DFT results

Task: estimate the DFT (r2SCAN) result for InRhO2(OH)2 (space group R3m, #160).
Answer: total magnetic moment per formula unit 0.00 μB

Task: estimate the DFT (r2SCAN) result for NiCuSnSb (space group Pmma, #51).
Answer: net moment 0.00 μB/formula unit

Task: estimate the r2SCAN+D4 result for CdP2H6Br2 (space group Cmcm, #63).
Answer: net magnetic moment 0.00 μB/formula unit

Q: What does r2SCAN+rVV10 give for Ba2CoAs2 (space group C2/m)?
A: The total magnetic moment is 0.00 μB/formula unit.

Q: What does DFT (r2SCAN) give for NaSr4SiS4 (space group Pban)?
A: The total magnetic moment per formula unit is 0.00 μB.

Task: estimate the r2SCAN+rVV10 result for Ba3AuO4 (space group Cmmm, #65).
Answer: magnetic moment 0.00 μB/formula unit

Task: estimate the r2SCANh result for NdTiNbO6 (space group P3, #143) (remark: 4f moments left out).
Answer: magnetic moment 0.00 μB per formula unit

Q: What does r2SCAN+D4 give for NSF3 (space group P63mc)?
A: The magnetic moment per formula unit is 0.00 μB.

Q: What does DFT (r2SCAN) give for ScPdB (space group Pmmm, #47)?
A: The magnetic moment is 0.00 μB/formula unit.

Q: What does HSEsol give for Ag2PbMgSe4 (space group I-4, #82)?
A: The total magnetic moment per formula unit is 0.00 μB.

Q: What does DFT (r2SCAN) give for Sr3Ca2Au2O8 (space group Fmmm, #69)?
A: The total magnetic moment per formula unit is 0.00 μB.

Task: estimate the DFT (r2SCAN) result for KNiZr2F11 (space group P-1, #2) (remark: another spin order may be lower).
Answer: magnetic moment 2.00 μB/formula unit

Q: What does HISS give for CsFe2Sb2 (space group I4/mmm, #139) (remark: doubtful: the cells may differ in a second way, such as a distortion that only some of them made, so their differences needn't come from the stated change; another spin order may be lower)?
A: The magnetic moment per formula unit is 5.53 μB.

Q: What does DFT (r2SCAN) give for V3Ni6ZnGa2 (space group P-3m1, #164) (remark: the magnetic order is undecided)?
A: The magnetic moment is 0.00 μB/formula unit.

Task: estimate the DFT (r2SCAN) result for W8Fe2Al (space group I4/mmm, #139).
Answer: net magnetic moment 0.00 μB per formula unit

Q: What does DFT (r2SCAN) give for RbPuV2O8 (space group C2/m, #12)?
A: The total spin moment per formula unit is 3.0 μB.